DFT results

Q: What does DFT (r2SCAN) give for Y6As2P3Se [C2/m, #12]?
A: The mean Y Bader volume is 15.3 Å³, the mean As Bader volume is 33.2 Å³, the mean P Bader volume is 31.2 Å³ and the mean Se Bader volume is 31.8 Å³.

Task: estimate the r²SCAN+rVV10 result for C4H8F2O6Pb2S2 [C2/c, #15].
Answer: mean Pb Bader volume 20.1 Å³, mean H Bader volume 7.0 Å³, mean C Bader volume 8.6 Å³, mean O Bader volume 15.4 Å³, mean S Bader volume 5.0 Å³ and mean F Bader volume 13.6 Å³

Q: What does DFT (r2SCAN) give for Li4SnGeO6 [C2, #5]?
A: The mean Li Bader volume is 3.0 Å³, the mean Sn Bader volume is 9.6 Å³, the mean Ge Bader volume is 6.1 Å³ and the mean O Bader volume is 13.8 Å³.

Q: What does DFT (r2SCAN) give for NiAuAl2 [P4/mmm, #123]?
A: The mean Ni Bader volume is 18.5 Å³, the mean Au Bader volume is 23.4 Å³ and the mean Al Bader volume is 6.7 Å³.

Task: estimate the r²SCAN+U result for Cu7V6O19 [P-1].
Answer: mean Cu Bader volume 11.6 Å³, mean V Bader volume 6.5 Å³ and mean O Bader volume 11.7 Å³

Q: What does DFT (r2SCAN) give for Ba2Au4AlSn3 [P-4m2, #115]?
A: The mean Ba Bader volume is 26.6 Å³, the mean Au Bader volume is 28.9 Å³, the mean Al Bader volume is 13.8 Å³ and the mean Sn Bader volume is 23.6 Å³.

Q: What does DFT (r2SCAN) give for Sc3MgGa2 [P-3m1]?
A: The mean Sc Bader volume is 13.5 Å³, the mean Mg Bader volume is 10.2 Å³ and the mean Ga Bader volume is 33.8 Å³.

Task: estimate the r²SCAN+rVV10 result for In4AtBr3 [Cmmm, #65].
Answer: mean In Bader volume 31.7 Å³, mean At Bader volume 51.0 Å³ and mean Br Bader volume 39.3 Å³

Q: What does r²SCAN+rVV10 give for Tl2SnTeS5 [Cmc21, #36]?
A: The mean Tl Bader volume is 28.1 Å³, the mean Sn Bader volume is 18.1 Å³, the mean Te Bader volume is 21.3 Å³ and the mean S Bader volume is 28.6 Å³.

Q: What does DFT (r2SCAN) give for HfTi5Zn6 [Immm, #71]?
A: The mean Hf Bader volume is 16.2 Å³, the mean Ti Bader volume is 12.2 Å³ and the mean Zn Bader volume is 18.5 Å³.

Q: What does r²SCAN+rVV10 give for C18H14N2S4 [P21/c, #14]?
A: The mean C Bader volume is 10.1 Å³, the mean H Bader volume is 6.7 Å³, the mean N Bader volume is 10.8 Å³ and the mean S Bader volume is 26.7 Å³.

Task: estimate the r²SCAN+rVV10 result for C12H9BrN2 [P-1, #2].
Answer: mean C Bader volume 10.1 Å³, mean H Bader volume 6.0 Å³, mean N Bader volume 14.1 Å³ and mean Br Bader volume 42.4 Å³

Task: estimate the DFT (r2SCAN) result for RbNa2HgF8 [P-1, #2].
Answer: mean Rb Bader volume 25.5 Å³, mean Na Bader volume 8.8 Å³, mean Hg Bader volume 14.0 Å³ and mean F Bader volume 16.7 Å³

Task: estimate the DFT (r2SCAN) result for vanadium-gallium [P4/mmm, #123].
Answer: mean V Bader volume 12.7 Å³ and mean Ga Bader volume 17.2 Å³

Q: What does DFT (r2SCAN) give for TlCeMnS3 [Pnma, #62]?
A: The mean Tl Bader volume is 29.4 Å³, the mean Ce Bader volume is 20.6 Å³, the mean Mn Bader volume is 12.7 Å³ and the mean S Bader volume is 28.2 Å³.

Task: estimate the DFT (r2SCAN) result for Zr2TaAu [Pmmm, #47].
Answer: mean Zr Bader volume 15.7 Å³, mean Ta Bader volume 23.6 Å³ and mean Au Bader volume 25.3 Å³

Q: What does DFT (r2SCAN) give for Y2MoO6 [P42/mnm, #136]?
A: The mean Y Bader volume is 12.6 Å³, the mean Mo Bader volume is 8.5 Å³ and the mean O Bader volume is 14.6 Å³.

Task: estimate the DFT (r2SCAN) result for Ac3Nb2N5S2 [I4/mmm, #139].
Answer: mean Ac Bader volume 21.5 Å³, mean Nb Bader volume 10.0 Å³, mean N Bader volume 13.7 Å³ and mean S Bader volume 27.0 Å³

Q: What does DFT (r2SCAN) give for BaAu4Al8Si [I4/mmm]?
A: The mean Ba Bader volume is 24.1 Å³, the mean Au Bader volume is 37.1 Å³, the mean Al Bader volume is 8.5 Å³ and the mean Si Bader volume is 29.7 Å³.

Task: estimate the DFT (r2SCAN) result for La3NiPt3 [Imm2, #44].
Answer: mean La Bader volume 21.8 Å³, mean Ni Bader volume 16.5 Å³ and mean Pt Bader volume 27.7 Å³

Q: What does DFT (r2SCAN) give for L21 HfMnRh2?
A: The mean Hf Bader volume is 12.4 Å³, the mean Mn Bader volume is 11.5 Å³ and the mean Rh Bader volume is 19.3 Å³.

Task: estimate the DFT (r2SCAN) result for BaAg2Sn2 [I4/mmm].
Answer: mean Ba Bader volume 28.2 Å³, mean Ag Bader volume 24.2 Å³ and mean Sn Bader volume 29.3 Å³

Task: estimate the DFT (r2SCAN) result for NiRu2Ga3 [P4/mmm, #123].
Answer: mean Ni Bader volume 12.3 Å³, mean Ru Bader volume 16.1 Å³ and mean Ga Bader volume 11.2 Å³

Task: estimate the DFT (r2SCAN) result for cesium pentatitanate [C2/m, #12].
Answer: mean Cs Bader volume 34.7 Å³, mean Ti Bader volume 7.1 Å³ and mean O Bader volume 14.7 Å³

Q: What does r²SCAN+U give for SrCa7Mn7TiO21 [P1]?
A: The mean Sr Bader volume is 16.1 Å³, the mean Ca Bader volume is 11.7 Å³, the mean Mn Bader volume is 8.7 Å³, the mean Ti Bader volume is 8.1 Å³ and the mean O Bader volume is 13.2 Å³.

Q: What does DFT (r2SCAN) give for Ce6CdSi2S14 [P3]?
A: The mean Ce Bader volume is 20.0 Å³, the mean Cd Bader volume is 15.8 Å³, the mean Si Bader volume is 5.4 Å³ and the mean S Bader volume is 27.4 Å³.

Q: What does DFT (r2SCAN) give for Rh7SnBi2Te2 [C2/m, #12]?
A: The mean Rh Bader volume is 17.5 Å³, the mean Sn Bader volume is 14.0 Å³, the mean Bi Bader volume is 25.2 Å³ and the mean Te Bader volume is 25.5 Å³.

Task: estimate the DFT (r2SCAN) result for CrMnGa [I4mm].
Answer: mean Cr Bader volume 12.8 Å³, mean Mn Bader volume 13.5 Å³ and mean Ga Bader volume 16.6 Å³

Task: estimate the DFT (r2SCAN) result for BaLaAg2 [P4/mmm].
Answer: mean Ba Bader volume 30.8 Å³, mean La Bader volume 24.7 Å³ and mean Ag Bader volume 34.0 Å³

Q: What does DFT (r2SCAN) give for ZrCoNi4 [F-43m, #216]?
A: The mean Zr Bader volume is 12.6 Å³, the mean Co Bader volume is 13.1 Å³ and the mean Ni Bader volume is 12.1 Å³.

Q: What does DFT (r2SCAN) give for ZnGa2Se2S2 [P1, #1]?
A: The mean Zn Bader volume is 14.0 Å³, the mean Ga Bader volume is 13.5 Å³, the mean Se Bader volume is 30.7 Å³ and the mean S Bader volume is 27.9 Å³.

Q: What does DFT (r2SCAN) give for Sc4TiSb5 [I4/mmm, #139]?
A: The mean Sc Bader volume is 12.1 Å³, the mean Ti Bader volume is 12.9 Å³ and the mean Sb Bader volume is 37.1 Å³.